Crystal	Symmetry	Method	Result
Hf₃Ni₄Bi₂Sb₂	I4̄2m	DFT (r2SCAN)	Hf c-axis RMS displacement at 298 K 0.065 Å; root-mean-square displacement of hafnium perpendicular to the c axis at 298 K 0.064 Å; Ni c-axis RMS displacement at 298 K 0.072 Å; root-mean-square displacement of nickel perpendicular to the c axis at 298 K 0.071 Å; Bi c-axis RMS displacement at 298 K 0.062 Å; root-mean-square displacement of bismuth perpendicular to the c axis at 298 K 0.078 Å
Eu₂(CN₂)Cl₂	C2/m	DFT (r2SCAN)	rms displacement of N along the a axis at 298 K 0.098 Å; r.m.s. amplitude of vibration of nitrogen parallel to the b axis at 298 K 0.114 Å; N c-axis RMS displacement at 298 K 0.120 Å; rms displacement of Cl along the a axis at 298 K 0.110 Å; r.m.s. amplitude of vibration of chlorine parallel to the b axis at 298 K 0.131 Å; Cl c-axis RMS displacement at 298 K 0.120 Å
SiPN₃	Cc	DFT (r2SCAN)	rms displacement of Si along the a axis at 298 K 0.054 Å; r.m.s. amplitude of vibration of silicon parallel to the b axis at 298 K 0.055 Å; Si c-axis RMS displacement at 298 K 0.051 Å; rms displacement of P along the a axis at 298 K 0.052 Å; r.m.s. amplitude of vibration of phosphorus parallel to the b axis at 298 K 0.053 Å; P c-axis RMS displacement at 298 K 0.050 Å
Ba₂Sc₂O₅	Pnma	DFT (r2SCAN)	rms displacement of O along the a axis at 298 K 0.098 Å; r.m.s. amplitude of vibration of oxygen parallel to the b axis at 298 K 0.091 Å; O c-axis RMS displacement at 298 K 0.094 Å
Cs3Mo2O6F3	P63/mmc	DFT (r2SCAN)	Cs c-axis RMS displacement at 298 K 0.162 Å; root-mean-square displacement of cesium perpendicular to the c axis at 298 K 0.139 Å; Mo c-axis RMS displacement at 298 K 0.110 Å; root-mean-square displacement of molybdenum perpendicular to the c axis at 298 K 0.119 Å; O c-axis RMS displacement at 298 K 0.144 Å; root-mean-square displacement of oxygen perpendicular to the c axis at 298 K 0.151 Å
CoSi₃P₃	P2₁	DFT (r2SCAN)	rms displacement of P along the a axis at 298 K 0.064 Å; r.m.s. amplitude of vibration of phosphorus parallel to the b axis at 298 K 0.064 Å; P c-axis RMS displacement at 298 K 0.063 Å
FePSe	P21/c	DFT (r2SCAN)	rms displacement of Fe along the a axis at 298 K 0.052 Å; r.m.s. amplitude of vibration of iron parallel to the b axis at 298 K 0.051 Å; Fe c-axis RMS displacement at 298 K 0.051 Å; rms displacement of P along the a axis at 298 K 0.062 Å; r.m.s. amplitude of vibration of phosphorus parallel to the b axis at 298 K 0.059 Å; P c-axis RMS displacement at 298 K 0.062 Å
ZnCrN2	Pna21	DFT (r2SCAN)	rms displacement of N along the a axis at 298 K 0.073 Å; r.m.s. amplitude of vibration of nitrogen parallel to the b axis at 298 K 0.072 Å; N c-axis RMS displacement at 298 K 0.073 Å
harmunite (CaFe₂O₄)	-	r2SCAN+U	rms displacement of O along the a axis at 298 K 0.071 Å; r.m.s. amplitude of vibration of oxygen parallel to the b axis at 298 K 0.068 Å; O c-axis RMS displacement at 298 K 0.070 Å
KCr₅S₈	C2/m	DFT (r2SCAN)	rms displacement of K along the a axis at 298 K 0.314 Å; r.m.s. amplitude of vibration of potassium parallel to the b axis at 298 K 0.139 Å; K c-axis RMS displacement at 298 K 0.210 Å; rms displacement of Cr along the a axis at 298 K 0.080 Å; r.m.s. amplitude of vibration of chromium parallel to the b axis at 298 K 0.072 Å; Cr c-axis RMS displacement at 298 K 0.079 Å
Y₂Ti₄O₁₁	C2/c	DFT (r2SCAN)	rms displacement of O along the a axis at 298 K 0.087 Å; r.m.s. amplitude of vibration of oxygen parallel to the b axis at 298 K 0.079 Å; O c-axis RMS displacement at 298 K 0.078 Å
Zn₃As₂O₆	Pbam	DFT (r2SCAN)	rms displacement of O along the a axis at 298 K 0.135 Å; r.m.s. amplitude of vibration of oxygen parallel to the b axis at 298 K 0.125 Å; O c-axis RMS displacement at 298 K 0.117 Å
Ca₂GeO₄	P2₁/c	DFT (r2SCAN)	rms displacement of O along the a axis at 298 K 0.099 Å; r.m.s. amplitude of vibration of oxygen parallel to the b axis at 298 K 0.098 Å; O c-axis RMS displacement at 298 K 0.104 Å
Na2SrP4O12	P4/nbm	DFT (r2SCAN)	O c-axis RMS displacement at 298 K 0.099 Å; root-mean-square displacement of oxygen perpendicular to the c axis at 298 K 0.098 Å
MgRuF₆	R3̄	DFT (r2SCAN)	Mg c-axis RMS displacement at 298 K 0.090 Å; root-mean-square displacement of magnesium perpendicular to the c axis at 298 K 0.096 Å; Ru c-axis RMS displacement at 298 K 0.077 Å; root-mean-square displacement of ruthenium perpendicular to the c axis at 298 K 0.083 Å; F c-axis RMS displacement at 298 K 0.117 Å; root-mean-square displacement of fluorine perpendicular to the c axis at 298 K 0.115 Å
Zr2FePdSb2	I-42d	DFT (r2SCAN)	Zr c-axis RMS displacement at 298 K 0.066 Å; root-mean-square displacement of zirconium perpendicular to the c axis at 298 K 0.066 Å; Fe c-axis RMS displacement at 298 K 0.065 Å; root-mean-square displacement of iron perpendicular to the c axis at 298 K 0.066 Å; Pd c-axis RMS displacement at 298 K 0.068 Å; root-mean-square displacement of palladium perpendicular to the c axis at 298 K 0.067 Å